| Crystal | Symmetry | System | Functional | Computed band gap [eV] |
|---|---|---|---|---|
| tetragonal Ag2 As1 Na1 O4 | #121 | - | r2SCAN | 0.99 |
| T′-La2CuO4 | I4/mmm | -1.5% biaxial strain in the (100) plane | HISS | 0.00 |